Pm-3m LuMg(110) on Fm-3m SrF2(111) / r2SCAN+rVV10 (remark: this method failed a lab check: work of separation) / interfacial work of separation 0.80 J m-2
K₃In₂I₅ (C2/m) / r2SCAN+rVV10 / conduction-band density-of-states effective mass 1.0 mₑ / NC (300 K) 2.6e+19 per cm³ / spacing of the two lowest CBs 0.58 eV / mh* 1.2 mₑ / density of states effective mass of holes 1.2 mₑ / valence-band effective DOS at 300 K 3.3e+19 per cm³
BaV4O9 (P2/c), at 300 K / r2SCAN+U / lattice contribution to the thermal conductivity 3.6 W/mK / lattice contribution to thermal conductivity in the isotopically pure limit 3.6 W/mK / polycrystalline lattice thermal conductivity (100 nm grain size) 2.7 W/mK / phonon thermal diffusivity Dph 1.4 mm²/s / CV 2.56 MJ/(m³ K) / heat-capacity-weighted anharmonic linewidth (% of frequency) 1.8
Sc₄Pd₁₅Bi (P4/mmm) / r²SCAN / volume per atom 16.0 Å³ per atom